When tetragonal Rb$_2$MnCl$_4$ (rubidium tetrachloromanganate(II)) [I4/mmm] is calculated with r2SCAN, the unit cell volume is 410.0 Å³ and the number of atoms in the cell is 14.
We ran r2SCAN on rhombohedral Sc$_2$Fe$_3$Co [R$\bar{3}$m] and found that its unit cell volume (hexagonal axes, Z = 3) is 260.6 Å³.